DFT results

Crystal, Symmetry, Theory, Result
rutile hafnium oxide, "P4_2/mnm, No. 136", SCAN, unit cell volume (Z = 2) 73.62 Å³
calcite-type gallium borate, -, vdW-DF2, unit cell volume (hexagonal axes) 279.3 Å³; number of atoms in the cell 30
HfSi2C3, "Pmm2, No. 25", DFT-PBEsol, unit cell volume 144.3 Å³; number of atoms in the cell 12; volume per atom 12.02 Å³
Cs2ZrSe3, "Cmcm, No. 63", r2SCAN+rVV10, unit cell volume (Z = 4) 883.4 Å³
TiNbNi2, Pm, DFT-r2SCAN, unit cell volume (52 atoms) 705.6 Å³
In3TeIS, P3m1, rev-vdW-DF2, unit cell volume 184.2 Å³; number of atoms in the cell 6
HfAlSi, "Cmcm, No. 63", DFT-r2SCAN, unit cell volume (12 atoms) 202.9 Å³
In2N, P63mc, DFT-HSE06, unit cell volume (6 atoms) 102.8 Å³
Mo3ZrNb2N6, "P3m1, No. 156", DFT-PBEsol, unit cell volume (Z = 1) 126.4 Å³
Fe2AlB2 MAB phase, -, DFT-r2SCAN, unit cell volume (10 atoms) 90.56 Å³; volume per atom 9.056 Å³
AlGa2NAs2, "Imm2, No. 44", r2SCAN+D3(BJ)-ATM, unit cell volume 214.3 Å³; number of atoms in the cell 12
SrCuAsF7, "P-1, No. 2", DFT-r2SCAN, unit cell volume 287.4 Å³; number of atoms in the cell 20